DFT results

Within hybrid DFT (HSE06), Zn4S3Se (P-4m2) (at 16 GPa) (remark: without LO-TO splitting) is found to have a maximum zone-center phonon frequency (no LO-TO splitting) of 392 cm^-1.